Computed values

| formula | space group | functional | remark | result |
|---|---|---|---|---|
| yttrium rhodium sulfide (YRhS) | F-43m, cubic | DFT-r2SCAN | - | cell volume (Z = 4) 232.5 Å³ |
| cesium chromium oxide (Cs2CrO4) | C2/m, monoclinic | DFT-r2SCAN | - | cell volume 604.5 Å³; number of atoms in the cell 28; volume per atom 21.59 Å³ |
| Sr-Ag-Al compound Sr2Ag2Al3 | C2/m, monoclinic | DFT-r2SCAN | - | cell volume (14 atoms) 337.0 Å³ |
| KMn(CO3)F | P-6c2, hexagonal | r²SCAN+U | - | cell volume (14 atoms) 191.8 Å³ |
| Co-Rh-Ni compound Co4RhNi | P-6m2, hexagonal | DFT-HSE06 | - | cell volume 74.83 Å³; number of formula units Z 1 |
| EuIn16Ga18GeAs36 | Pm, monoclinic | r²SCAN+rVV10 | - | cell volume 1824 Å³; number of formula units Z 1 |
| Ga2Al3PAs4 | Imm2, orthorhombic | DFT-PBEsol | doubtful: it relaxed to a cell whose proportions differ from the given one's by over 8% | cell volume 446.0 Å³; number of formula units Z 2 |
| SrAl2ZrO6 | Imm2 | CHGNet 0.3.0 (machine-learned potential) | - | cell volume 213.2 Å³; number of atoms in the cell 20 |